Formula; Space group; Method; Result
FeAl; No. 11; r²SCAN; bulk resistivity times mean free path along the axis where the product is largest 32.2 ×10⁻¹⁶ Ω m²
SrAlSi2; P-3m1; r²SCAN; bulk resistivity times mean free path along the axis where the product is largest 94.8 ×10⁻¹⁶ Ω m²
AgRhTeO6; P-31c; r²SCAN; bulk resistivity times mean free path along the axis where the product is largest 73.7 ×10⁻¹⁶ Ω m²
Ti2Bi; No. 63; r²SCAN; bulk resistivity times mean free path along the axis where the product is largest 30.1 ×10⁻¹⁶ Ω m²
CaLa4Mg2; No. 166; r²SCAN; bulk resistivity times mean free path along the axis where the product is largest 21.9 ×10⁻¹⁶ Ω m²
Cu14AuGe; No. 38; r²SCAN; bulk resistivity times mean free path along the axis where the product is largest 11.0 ×10⁻¹⁶ Ω m²
TiCrCu4Al2; No. 123; r²SCAN; bulk resistivity times mean free path along the axis where the product is largest 23.2 ×10⁻¹⁶ Ω m²
Sc2Mg3Co2; No. 65; r²SCAN; bulk resistivity times mean free path along the axis where the product is largest 168 ×10⁻¹⁶ Ω m²
YbCrF5; No. 15; r2SCAN+U; bulk resistivity times mean free path along the axis where the product is largest 454 ×10⁻¹⁶ Ω m²
LaCo3; Pmmn; r²SCAN; bulk resistivity times mean free path along the axis where the product is largest 63.6 ×10⁻¹⁶ Ω m²
Zr4C2P; No. 63; r²SCAN; bulk resistivity times mean free path along the axis where the product is largest 33.0 ×10⁻¹⁶ Ω m²
MgZr2Rh5B2; No. 127; r²SCAN; bulk resistivity times mean free path along the axis where the product is largest 213 ×10⁻¹⁶ Ω m²
ScRhAu2; I4/mmm; r²SCAN; bulk resistivity times mean free path along the axis where the product is largest 30.3 ×10⁻¹⁶ Ω m²
Sc3IrGaAl2Ge2; No. 38; r²SCAN; bulk resistivity times mean free path along the axis where the product is largest 36.6 ×10⁻¹⁶ Ω m²
HfNbFeSi2; No. 12; r²SCAN; bulk resistivity times mean free path along the axis where the product is largest 38.0 ×10⁻¹⁶ Ω m²
Fe3Ni4; No. 71; r²SCAN; "bulk resistivity times mean free path along the axis where the product is largest 12.2 ×10⁻¹⁶ Ω m²; spin polarization P of the electric current 60 %"